Simulation summary

r2SCAN gives ScNbGe [P4/nmm] a Sc 3d PDOS at EF (states/eV/Sc atom) of 0.66, a Nb 4d PDOS at EF (states/eV/Nb atom) of 0.53, a Ge 4s PDOS at EF (states/eV/Ge atom) of 0.007 and a Ge 4p PDOS at EF (states/eV/Ge atom) of 0.079.

r2SCAN predicts that Ir2Zn [C2/m] has an Ir 5d PDOS at EF (states/eV/Ir atom) of 1.03 and a Zn 3d PDOS at EF (states/eV/Zn atom) of 0.020.

r2SCAN+rVV10 predicts that Rb4IrSbCl12 [P4/mmm] has an Ir 5d PDOS at EF (states/eV/Ir atom) of 1.49, a Sb 5s PDOS at EF (states/eV/Sb atom) of 0.55, a Sb 5p PDOS at EF (states/eV/Sb atom) of 0.002 and a Cl 3p PDOS at EF (states/eV/Cl atom) of 0.16.

r2SCAN gives Rh₄Zn₂InSn [P4/mmm] a Rh 4d PDOS at EF (states/eV/Rh atom) of 0.20, a Zn 3d PDOS at EF (states/eV/Zn atom) of 0.006, an In 5s PDOS at EF (states/eV/In atom) of 0.021, an In 5p PDOS at EF (states/eV/In atom) of 0.11, a Sn 5s PDOS at EF (states/eV/Sn atom) of 0.016 and a Sn 5p PDOS at EF (states/eV/Sn atom) of 0.14.

r2SCAN predicts that TaFeIrAl [F-43m] has a Ta 5d PDOS at EF (states/eV/Ta atom) of 0.22, a Fe 3d PDOS at EF (states/eV/Fe atom) of 0.42, an Ir 5d PDOS at EF (states/eV/Ir atom) of 0.22 and an Al 3p PDOS at EF (states/eV/Al atom) of 0.14.

r2SCAN gives ScCu₂Zn₂ [I4/mmm] a Sc 3d PDOS at EF (states/eV/Sc atom) of 1.00, a Cu 3d PDOS at EF (states/eV/Cu atom) of 0.089 and a Zn 3d PDOS at EF (states/eV/Zn atom) of 0.008.

r2SCAN+rVV10 predicts that AuAsTe₄ [C2/m] has an Au 5d PDOS at EF (states/eV/Au atom) of 0.18, an As 4s PDOS at EF (states/eV/As atom) of 0.075, an As 4p PDOS at EF (states/eV/As atom) of 0.22, a Te 5s PDOS at EF (states/eV/Te atom) of 0.023 and a Te 5p PDOS at EF (states/eV/Te atom) of 0.52.

r2SCAN gives ScPd₄Ag [C2/m] a Sc 3d PDOS at EF (states/eV/Sc atom) of 0.36, a Pd 4d PDOS at EF (states/eV/Pd atom) of 0.22 and an Ag 4d PDOS at EF (states/eV/Ag atom) of 0.062.

r2SCAN predicts that SrMg₉Pd₂ [I4₁/amd] has a Sr 4d PDOS at EF (states/eV/Sr atom) of 1.23 and a Pd 4d PDOS at EF (states/eV/Pd atom) of 0.16.

r2SCAN gives ScAuZn₃ [Imm2] a Sc 3d PDOS at EF (states/eV/Sc atom) of 0.91, an Au 5d PDOS at EF (states/eV/Au atom) of 0.062 and a Zn 3d PDOS at EF (states/eV/Zn atom) of 0.007.

r2SCAN predicts that Sr₄ZnIn₃ [P4/mmm] has a Sr 4d PDOS at EF (states/eV/Sr atom) of 0.47, a Zn 3d PDOS at EF (states/eV/Zn atom) of 0.005, an In 5s PDOS at EF (states/eV/In atom) of 0.044 and an In 5p PDOS at EF (states/eV/In atom) of 0.65.

r2SCAN+rVV10 gives Ba₃Au₄As₄ [C2/m] a Ba 5d PDOS at EF (states/eV/Ba atom) of 0.26, an Au 5d PDOS at EF (states/eV/Au atom) of 0.034, an As 4s PDOS at EF (states/eV/As atom) of 0.017 and an As 4p PDOS at EF (states/eV/As atom) of 0.085.